First-principles data

PET-OMat-S (machine-learned potential) run on orthorhombic ordered Mg0.5Zn0.5LaIn [Cmcm, No. 63] finished: isotropic aggregate VS = 1.757 km/s, Debye temperature from elastic constants = 192.9 K